Simulation summary

compound	space group	functional	result
tetragonal Cu2GaAlS4	I-4, No. 82	LDA	volume of the unit cell 284.8 Å³; number of atoms in the cell 16
tetragonal TaNi4P2	P42/mnm, No. 136	r2SCAN+rVV10	conventional cell volume (14 atoms) 159.9 Å³
tetragonal Na6CdTe4	P-42m, No. 111	r2SCAN+rVV10	cell volume V (Z = 1) 355.4 Å³; volume per atom 32.31 Å³
Y3Ni2Zn	P4/mmm	PET-OMat-S (machine-learned potential)	volume of the conventional unit cell (Z = 1) 122.7 Å³; volume per atom 20.44 Å³
cubic RbKO	F-43m, No. 216	r2SCAN+rVV10	unit cell volume 276.7 Å³; number of formula units Z 4
tetragonal Ga2Al2NAs3	P-4m2, No. 115	GFN1-xTB (tight binding)	volume of the conventional unit cell (Z = 1) 157.9 Å³; volume per atom 19.74 Å³
monoclinic Cd5ZnSe3Te3	Cm, No. 8	r²SCAN	unit-cell volume (Z = 2) 741.0 Å³; volume per atom 30.88 Å³
cubic Lu2NiAg	Fm-3m, No. 225	r²SCAN	volume of the conventional unit cell 319.7 Å³; number of atoms in the cell 16
tetragonal Zr2CuSn	P4/mmm, No. 123	HSE12s	unit cell volume 79.26 Å³; number of formula units Z 1
cubic Au3Ge	Pm-3m, No. 221	vdW-DF3-opt2	conventional cell volume (4 atoms) 71.56 Å³
Pd3B	P6322	SCAN	unit cell volume 104.9 Å³; number of formula units Z 2
BaYPd2P2	P-3m1	PBEsol	unit cell volume (6 atoms) 124.8 Å³